According to DFT (PBE), tetragonal Ba-Mg-Cd-Bi compound Ba2MgCd3Bi4 in No. 115 has a mass per unit volume of 7.35 g/cm^3, a ΔE vs. competing phases of 15 meV/atom, an E_coh of 2.24 eV/atom and a total DOS at the Fermi energy of 0.114 per eV per atom.
Experiment gives BaFe2O4 (Cmc21) a density of 4.806 g/cm³ (orthorhombic, X-ray density, XRD Rietveld refinement). According to r²SCAN+U, orthorhombic barium iron oxide BaFe2O4 in No. 36 has a mass per unit volume of 4.77 g/cm^3 and a ΔE vs. competing phases of -28 meV/atom.
At the r²SCAN+rVV10 level, tetragonal Sc2GeF8 in No. 129 shows a mass per unit volume of 2.93 g/cm^3, a ΔE vs. competing phases of 62 meV/atom and an E_coh of 5.44 eV/atom.
According to r²SCAN+U, orthorhombic Co2Sr3O5Cl2 in No. 68 has a mass per unit volume of 4.76 g/cm^3.